compound  space group  system  functional  remark  result
TiCuNaO3  Pnma  -  DFT (r2SCAN)  -  size of the Cu NMR quadrupolar coupling CQ 43.2 MHz; highest-frequency Cu NQR line 21.6 MHz; zz component of the Ti electric-field-gradient tensor in its principal axis system -2.56 ×10²¹ V/m²; ηQ(Ti) 0.80; size of the Ti NMR quadrupolar coupling CQ 15.3 MHz; highest-frequency Ti NQR line 3.06 MHz
ScHf2Pt2  P4/mbm  -  DFT (r2SCAN)  -  abs. cross section per particle volume (small sphere in water, 400–700 nm) 19 μm²/μm³; abs. cross section per particle volume (small sphere in water, 700–1350 nm) 4.7 μm²/μm³
BaTe  Pm-3m  (100) surface, ending in half a plane of Te over Ba  r2SCAN+rVV10  -  direction-averaged surface stress (tensile positive) -0.4 N/m
CuPd3S  P21  -  DFT (r2SCAN)  -  enthalpy of formation -0.15 eV per atom
As4Se3  R-3m  -  r2SCAN with spin–orbit coupling  The undoped crystal's own electrons and holes change the coefficient by 10 μV/K or more up to 10¹⁹ per cm³ at 300 K, up to 10²⁰ at 600 K and up to 10²⁰ at 900 K, and the second set's often at heavier doping and lower temperature too. Those values, of which some even have their sign reversed, hang on the gap, and on giving electrons and holes the same relaxation time. r2SCAN usually makes a gap too narrow. HSE06 gives these bands a gap of 0.14 eV  intrinsic charge-carrier density (ni, 300 K) 3.4e+18 cm⁻³; intrinsic charge-carrier density (ni, 600 K) 2.4e+19 cm⁻³; intrinsic charge-carrier density (ni, 900 K) 6.4e+19 cm⁻³
PdMgTe  F-43m  -  DFT (PBEsol)  -  theoretical density 6.78 g cm⁻³; decomposition energy (negative if stable) -23 meV per atom; electronic DOS g(EF) 0.07 per eV per atom
GaAg2Ca4  R-3m  -  optPBE-vdW  -  calculated bandgap energy 0.00 eV
Al3Cu2  P-3m1  -  PET-OMat-S (machine-learned potential)  -  enthalpy of formation -0.17 eV per atom
indium sulphide  I41/amd  Zn_In center, on the 8e position, fractional coordinates 0, 0.25, 0.2  r2SCAN with HSE06 band edges  -  (−/0) defect level above the top of the valence band 0.55 eV; (−/0) defect level below the bottom of the conduction band 1.32 eV
layered perovskite In2La2BaO7  -  -  DFT (r2SCAN)  -  C11 203 GPa; C12 102 GPa; C13 103 GPa; C33 195 GPa; C44 62.1 GPa; C66 61.6 GPa
Ba2SH2  P-3m1  -  HSE06+BSE  -  Eb (lowest direct exciton) 0.552 eV; EX (lowest bright state) 2.872 eV; index of refraction at 589 nm (excitons included) 2.307
TaCa2N3  Cmc21  -  hybrid DFT (HSE06)  -  calculated bandgap energy 4.04 eV